Q: What does r2SCAN+rVV10 give for triclinic chlorine difluoride (ClF2) (P1, no. 1)?
A: The unit cell volume is 106.9 Å³, the number of formula units Z is 2 and the volume per atom is 17.81 Å³.

Task: estimate the DFT-PBEsol result for orthorhombic TlAgHgTeSe (Pnma, no. 62).
Answer: unit cell volume 554.2 Å³ and number of formula units Z 4

Q: What does DFT-r2SCAN give for perovskite Ti3AlC?
A: The unit cell volume is 72.54 Å³ and the number of atoms in the cell is 5.

Task: estimate the DFT-PBEsol result for orthorhombic In2PAs (Pmn2_1, no. 31).
Answer: unit cell volume 214.2 Å³ and number of formula units Z 2

Q: What does vdW-DF3-opt2 give for monoclinic Hf3Zr3Zn2O2 (Cm, no. 8)?
A: The unit cell volume is 326.2 Å³ and the number of formula units Z is 2.

Q: What does DFT-r2SCAN give for cubic CsB6 (Pm-3m, no. 221)?
A: The unit cell volume (7 atoms) is 82.11 Å³ and the volume per atom is 11.73 Å³.

Q: What does DFT-r2SCAN give for tetragonal KBaMn4As4 (P4/mmm, no. 123)?
A: The unit cell volume is 230.6 Å³ and the number of atoms in the cell is 10.

Task: estimate the DFT-HSE06 result for monoclinic Mg6Te5Se (C2/m, no. 12).
Answer: unit cell volume (24 atoms) 600.8 Å³

Task: estimate the DFT (LDA) result for trigonal In6N3P2As (P3m1, no. 156).
Answer: unit cell volume (12 atoms) 241.0 Å³

Q: What does DFT-r2SCAN give for monoclinic K4Cu2Te2S (C2/c, no. 15)?
A: The unit cell volume (36 atoms) is 1259 Å³.

Q: What does vdW-DF3-opt2 give for tetragonal thorium disulfide (ThS2) (P4/nmm, no. 129)?
A: The unit cell volume is 135.3 Å³ and the number of formula units Z is 2.

Q: What does DFT-r2SCAN give for SrCoN (P4/mmm)?
A: The unit cell volume is 52.02 Å³ and the number of formula units Z is 1.

Q: What does DFT-PBEsol give for orthorhombic PbSiGe2 (Amm2, no. 38)?
A: The unit cell volume (16 atoms) is 415.2 Å³.

Q: What does DFT-r2SCAN give for orthorhombic Ca2Mg2Cu (Ibam, no. 72)?
A: The unit cell volume (20 atoms) is 533.4 Å³.

Task: estimate the DFT-PBEsol result for rhombohedral K2Au3TlSb2 (R3m, no. 160).
Answer: unit cell volume (hexagonal axes) 673.0 Å³ and number of atoms in the cell 24

Q: What does PET-OMat-S (machine-learned potential) give for orthorhombic ScPdCu (Cmcm, no. 63)?
A: The unit cell volume (12 atoms) is 199.5 Å³ and the volume per atom is 16.62 Å³.

Task: estimate the DFT-r2SCAN result for hexagonal Ta4SiS8 (P6_3/mmc, no. 194).
Answer: unit cell volume 470.9 Å³ and number of atoms in the cell 26

Task: estimate the PET-OMat-S (machine-learned potential) result for orthorhombic Al3P2As (Imm2, no. 44).
Answer: unit cell volume (Z = 2) 260.5 Å³

Task: estimate the DFT-r2SCAN result for cubic rubidium auride (RbAu) (P-43n, no. 218).
Answer: unit cell volume 2326 Å³ and number of formula units Z 32

Q: What does DFT-r2SCAN give for orthorhombic SrBiO2Br (Cmcm, no. 63)?
A: The unit cell volume is 425.4 Å³ and the number of formula units Z is 4.

Task: estimate the r2SCAN+rVV10 result for monoclinic TiV2S6 (C2/m, no. 12).
Answer: unit cell volume (Z = 2) 335.7 Å³

Q: What does DFT-PBE give for orthorhombic V2Pd2Ag (Cmcm, no. 63)?
A: The unit cell volume (20 atoms) is 304.6 Å³.

Q: What does MACE-MPA-0 (machine-learned potential) give for orthorhombic indium arsenate (InAsO4) (Cmcm, no. 63)?
A: The unit cell volume (Z = 4) is 334.6 Å³.

Q: What does DFT-PBEsol give for tetragonal Ti3GeO8 (P-4m2, no. 115)?
A: The unit cell volume (Z = 1) is 280.3 Å³.

Task: estimate the DFT-r2SCAN result for LuZrNO2 (Pmma).
Answer: unit cell volume (10 atoms) 138.3 Å³

Q: What does vdW-DF-cx give for rhombohedral Mg2ScWO6 (R3, no. 146)?
A: The unit cell volume (hexagonal axes) is 331.1 Å³ and the number of atoms in the cell is 30.

Task: estimate the r2SCAN+rVV10 result for tetragonal YBiTe (P4/nmm, no. 129).
Answer: unit cell volume (Z = 2) 177.7 Å³

Task: estimate the HSE06+D3 result for Sc4SeS3Cl4 (Fmm2).
Answer: unit cell volume (Z = 4) 1157 Å³

Q: What does r2SCAN+rVV10 give for trigonal Cs3SrPu2Br9 (P-3m1, no. 164)?
A: The unit cell volume is 610.6 Å³ and the number of atoms in the cell is 15.

Task: estimate the PBE+D3(BJ) result for trigonal InGaPSb (P3m1, no. 156).
Answer: unit cell volume 110.6 Å³ and number of formula units Z 1

Q: What does DFT-r2SCAN give for orthorhombic Li5Ti3O8 (F222, no. 22)?
A: The unit cell volume (64 atoms) is 566.4 Å³.

Task: estimate the r2SCAN+rVV10 result for tetragonal Cs3BiO4 (I-42m, no. 121).
Answer: unit cell volume 425.0 Å³, number of atoms in the cell 16 and volume per atom 26.56 Å³